Simulation summary

Crystal  Symmetry  Theory  Result
Sc2TeSe  R3m  PET-OMat-S (machine-learned potential)  unit cell volume (hexagonal axes) 274.6 Å³; number of formula units Z 3
tetragonal tungsten trioxide  P4/nmm  BLYP  unit cell volume 118.2 Å³; number of formula units Z 2
cubic Pd2InGa  Fm-3m  r²SCAN  unit cell volume 257.8 Å³; number of formula units Z 4
tetragonal Ba2CaSe2F2  P-4m2  HSE06  unit cell volume (7 atoms) 188.9 Å³
SnSiO4  I41/amd  rigid-ion Morse (force field)  unit cell volume 258.0 Å³; number of formula units Z 4
monoclinic Li2MgSnSe4  Pc  r²SCAN  unit cell volume (16 atoms) 413.4 Å³
monoclinic Mg2HfTiP3N  C2/m  r²SCAN  unit cell volume 530.3 Å³; number of atoms in the cell 32
orthorhombic Zn2Fe7O12  Imm2  r²SCAN+U  unit cell volume (Z = 4) 910.6 Å³; volume per atom 10.84 Å³
orthorhombic Nb2CN  Amm2  PET-MAD-S 1.6 (machine-learned potential)  unit cell volume 270.0 Å³; number of formula units Z 6
BaLaNbVO6  R-3  HSE06  unit cell volume (hexagonal axes, Z = 6) 787.2 Å³; volume per atom 13.12 Å³
orthorhombic Ca3Al2Si2  Immm  GGA-PBEsol  unit cell volume 333.0 Å³; number of atoms in the cell 14; volume per atom 23.78 Å³
orthorhombic ZnNiZrO5  P212121  r²SCAN+U  unit cell volume (Z = 8) 672.0 Å³
monoclinic MgCdZn2O4  Pm  SevenNet-l3i5 (machine-learned potential)  unit cell volume 107.5 Å³; number of formula units Z 1; volume per atom 13.44 Å³
hexagonal AcCl2F  P63/mmc  optB86b-vdW  unit cell volume (8 atoms) 200.2 Å³; volume per atom 25.02 Å³
tetragonal ZrSi5N8  I-4  LDA  unit cell volume 288.9 Å³; number of atoms in the cell 28
rhombohedral CsScTe2  R-3m  r²SCAN  unit cell volume (hexagonal axes) 436.6 Å³; number of formula units Z 3